[r²SCAN] Fe₃Co₄ intermetallic (#8): formation enthalpy = -0.12 eV atom⁻¹
[r²SCAN] amorphous Fe₀.₅Ni₀.₂₅P₀.₂₅ (remark: a learned potential made the glass; this method failed its lab check): vibrational contribution to the thermal conductivity at 300 K = 0.80 W/mK